First-principles data

r2SCAN+U gives monoclinic LiMnGe2O6 (C2/c) a conduction-band effective mass of 1.30 m_0. DFT (PBEsol) predicts that tetragonal lithium barium titanium oxide (Li2BaTiO4) (I-42m) has a conduction-band effective mass of 1.56 m_0.